Q: What does r2SCAN, harmonic give for CsYSc$_4$Zr$_2$N$_8$ (R$\bar{3}$m, No. 166)?
A: The zero-point energy (r2SCAN) is 63.2 meV/atom and the entropy of lattice vibrations at 298 K at the r2SCAN level is 304 J/(mol K).

Q: What does r2SCAN, harmonic give for Mn$_8$FeGe$_7$N$_{16}$ (P$\bar{4}$, No. 81)?
A: The zero-point energy (r2SCAN) is 73.0 meV/atom and the entropy of lattice vibrations at 298 K at the r2SCAN level is 570 J/(mol K).

Q: What does r2SCAN, harmonic give for CuCd$_{26}$Se$_{26}$I (F$\bar{4}$3m, No. 216) (element: I)?
A: The zero-point energy (r2SCAN) is 22.3 meV/atom, the entropy of lattice vibrations at 298 K at the r2SCAN level is 2371 J/(mol K), the I phonon band center from r2SCAN is 80 cm^-1, the ⟨F⟩_I (r²SCAN) is 54 N/m, the one-dimensional root-mean-square displacement of iodine at 0 K from r2SCAN is 0.0465 angstrom and the one-dimensional root-mean-square displacement of iodine at 298 K from r2SCAN is 0.161 angstrom.

Task: estimate the r2SCAN, harmonic result for V$_2$AlB$_6$ (P6/mmm, No. 191).
Answer: zero-point energy (r2SCAN) 99.4 meV/atom and entropy of lattice vibrations at 298 K at the r2SCAN level 97.2 J/(mol K)

Task: estimate the r2SCAN+rVV10, harmonic result for Cs$_8$AuTl$_6$In$_5$ (R$\bar{3}$c, No. 167) (element: Au).
Answer: zero-point energy (r2SCAN) 11.0 meV/atom, entropy of lattice vibrations at 298 K at the r2SCAN level 1194 J/(mol K), Au phonon band center from r2SCAN 35 cm^-1, ⟨F⟩_Au (r²SCAN) 16 N/m, one-dimensional root-mean-square displacement of gold at 0 K from r2SCAN 0.0538 angstrom and one-dimensional root-mean-square displacement of gold at 298 K from r2SCAN 0.221 angstrom

Task: estimate the r2SCAN, harmonic result for Mg$_{26}$HgSe$_{27}$ (Fm$\bar{3}$m, No. 225).
Answer: zero-point energy (r2SCAN) 30.1 meV/atom and entropy of lattice vibrations at 298 K at the r2SCAN level 1836 J/(mol K)

Task: estimate the r2SCAN, harmonic result for Nb6InSi (F4132).
Answer: zero-point energy (r2SCAN) 30.1 meV/atom and entropy of lattice vibrations at 298 K at the r2SCAN level 268.8 J/(mol K)